Calculated properties

Nb₂Hf₂Ba₃KO₁₂ (No. 115); r2SCAN+rVV10; magnetization M 0.00 μ_B/atom
Mn₂La₃Sb₃O₁₄ (No. 166); r2SCAN+U; magnetization M 0.00 μ_B/atom
Fe₂Ni₅Mn (No. 139), -3% biaxial strain parallel to (001), zero out-of-plane strain; DFT (PBEsol); magnetization M 1.32 μ_B/atom
Pu₂PaYN₄ (No. 10); r2SCAN meta-GGA; magnetization M 0.00 μ_B/atom
K2Na2Tc2O3(PO4)2 (R32); HSE06 hybrid DFT; magnetization M 0.00 μ_B/atom
K₃NaSeSCO₃ (No. 156); r2SCAN meta-GGA; magnetization M 0.00 μ_B/atom
AgCe₂O₂S₂ (No. 164); r2SCAN meta-GGA; magnetization M 0.14 μ_B/atom
Pd13Tl3 (Amm2); r2SCAN meta-GGA; magnetization M 0.00 μ_B/atom
AlCdSbSe (No. 160); r2SCAN meta-GGA; magnetization M 0.00 μ_B/atom
GaBa₈Ge₂ (No. 12); r2SCAN meta-GGA; magnetization M 0.00 μ_B/atom
MgCu₂O₄ (No. 141); r2SCAN+U; magnetization M 0.00 μ_B/atom
TiGeTe (P4/nmm); r2SCAN+rVV10; magnetization M 0.00 μ_B/atom